Calculated properties

compound & space group & functional & remark & result \\
\hline
hexagonal Ca1 Mg6 Zn6 & P6/mmm & r2SCAN & - & bulk modulus 55 GPa \\
AlInP2(100) [zincblende (110)] on an AlF3(10-14) substrate & - & r2SCAN+rVV10 & - & work of separation 1.05 J/m²; shortest distance across 1.80 Å; interface dipole -1.49 eV \\
MgAgCuIn & F-43m & PBEsol & - & density of states within about 0.2 eV of the Fermi level 0.206 states/eV per atom; mean Fermi velocity 13.63 10⁵ m/s; shear modulus (Hill average) 27.03 GPa; Young's modulus (Hill average) 73.54 GPa; elastic constant C11 98.08 GPa; elastic constant C12 82.54 GPa \\
YbAs2O6 & P-31m & r2SCAN & - & formation energy -1.91 eV per atom \\
trigonal O24 P6 S1 Sr10 & P-3 & r2SCAN & - & mean linear thermal expansion at 300 K 11.6 ppm/K; mean linear thermal expansion from 300 to 1000 K 12.7 ppm/K; fully quasi harmonic thermal expansion at 300 K 12.3 ppm/K; mean Gruneisen parameter at 300 K 1.30; thermal pressure at 300 K 2.6 MPa/K; zero point swelling 0.73 % of volume \\
orthorhombic Mn5 Os1 & Cmmm & PBEsol & doubtful & net magnetic moment 0.13 μB per atom \\
BaCeP2 & R-3m & r2SCAN+rVV10 shifted to the HSE06 gap & - & refractive index at long wavelengths 3.56; electronic permittivity 12.7; refractive index at 589 nm 3.30; birefringence at long wavelengths 0.332; birefringence at 589 nm 0.224; onset of direct absorption at 1 per μm 1.22 eV \\
trigonal Au1 Cu1 Ga1 & P3m1 & MACE-MPA-0 (machine-learned potential) & - & lowest optical phonon at the zone centre (negative if imaginary) 44.97 cm⁻¹ \\